First-principles data

With rVV10, we obtain for C<sub>22</sub>H<sub>14</sub>N<sub>2</sub> (No. 14) a conventional cell volume of 692.5 Å³ and a number of formula units Z of 2.
With MACE-MPA-0 (machine-learned potential), we obtain for Ti<sub>2</sub>GaSn<sub>3</sub> (No. 6) a conventional cell volume of 117.4 Å³ and a number of atoms in the cell of 6.
Calculations on Ac2SeTeBr2 (P-3m1) with HSE06 hybrid DFT yield a conventional cell volume of 189.1 Å³ and a number of formula units Z of 1.
With HSE06 hybrid DFT, we obtain for Fr<sub>4</sub>HgP<sub>2</sub> (No. 166) a conventional cell volume (hexagonal axes) of 1003 Å³, a number of atoms in the cell of 21 and a volume per atom of 47.74 Å³.
With r2SCAN meta-GGA, we obtain for Pt<sub>2</sub>Si<sub>3</sub> (No. 194) a conventional cell volume (10 atoms) of 159.0 Å³ and a volume per atom of 15.90 Å³.
With r2SCAN+rVV10, we obtain for CsInSnTe<sub>4</sub> (No. 82) a conventional cell volume of 615.4 Å³ and a number of atoms in the cell of 14.
With r2SCAN meta-GGA, we obtain for La2MgNi2 (P4/mbm) a conventional cell volume (10 atoms) of 226.5 Å³.
With PET-OMat-S (machine-learned potential), we obtain for KNaLiNiO<sub>2</sub> (No. 119) a conventional cell volume of 184.7 Å³ and a number of formula units Z of 2.
Calculations on Ta<sub>3</sub>TiC<sub>4</sub> (No. 12) with PET-OMat-S (machine-learned potential) yield a conventional cell volume (Z = 2) of 176.1 Å³.
With r2SCAN meta-GGA, we obtain for CsAuGa<sub>2</sub> (No. 63) a conventional cell volume of 465.0 Å³ and a number of atoms in the cell of 16.
Calculations on La<sub>4</sub>Zn<sub>3</sub>O<sub>9</sub> (No. 62) with r2SCAN+U yield a conventional cell volume of 890.2 Å³ and a number of atoms in the cell of 64.
Calculations on Tb<sub>4</sub>PtGa<sub>12</sub> (No. 229) with r2SCAN meta-GGA yield a conventional cell volume (34 atoms) of 629.3 Å³.